* TlBiSe2 in R-3m: DFT (PBEsol) lowest optical phonon frequency at Γ (imaginary shown as negative) 46.43 cm-1, directionally averaged linear coefficient of thermal expansion (CTE) at room temperature 19.25 10⁻⁶/K, Grüneisen γ(300 K) 1.729, constant-pressure heat capacity (Cp) at room temperature 101.08 J/(mol K), entropy at 298.15 K 202.48 J/(mol K)
* Sr₄H₄Br₃Cl in I4mm, #107: PET-OMAD-S (machine-learned potential) directionally averaged linear coefficient of thermal expansion (CTE) at room temperature 25.65 10⁻⁶/K, Grüneisen γ(300 K) 1.818, constant-pressure heat capacity (Cp) at room temperature 233.5 J/(mol K), entropy at 298.15 K 352.8 J/(mol K)
* D022 TaAl3 in I4/mmm: PET-OMAD-S (machine-learned potential) directionally averaged linear coefficient of thermal expansion (CTE) at room temperature 13.53 10⁻⁶/K, Grüneisen γ(300 K) 2.144, constant-pressure heat capacity (Cp) at room temperature 90.88 J/(mol K), entropy at 298.15 K 100.48 J/(mol K) [expt.: linear thermal expansion coefficient 11.7 10⁻⁶/K]
* Mg₄SiGe in P4/mmm, #123: PET-OMAD-S (machine-learned potential) directionally averaged linear coefficient of thermal expansion (CTE) at room temperature 15.61 10⁻⁶/K, Grüneisen γ(300 K) 1.350, constant-pressure heat capacity (Cp) at room temperature 139.92 J/(mol K), entropy at 298.15 K 168.84 J/(mol K)